First-principles data

| formula | space group | functional | result |
|---|---|---|---|
| MgZn3Te4 | I-42m | PET-MAD-S 1.6 (machine-learned potential) | cell volume 475.9 Å³; number of atoms in the cell 16 |
| SrIrO3 | P63mc | MACE-MPA-0 (machine-learned potential) | unit cell volume (10 atoms) 141.9 Å³; volume per atom 14.19 Å³ |